First-principles data

Ag12In3Sn [P4/mmm] was studied in HSE06, where its volume of the conventional unit cell (16 atoms) equals 300.9 Å³ and its volume per atom equals 18.81 Å³. Within PET-OMat-S (machine-learned potential), Mo2OsTe4 [P-1] is found to have a volume of the conventional unit cell of 363.7 Å³, a number of atoms in the cell of 14 and a volume per atom of 25.98 Å³. Ca2Ac [P-3m1] was studied in r2SCAN, where its volume of the conventional unit cell (3 atoms) equals 131.5 Å³. Within SevenNet-0 (machine-learned potential), In2GaAlSb4 [Cm] is found to have a volume of the conventional unit cell of 532.4 Å³ and a number of formula units Z of 2.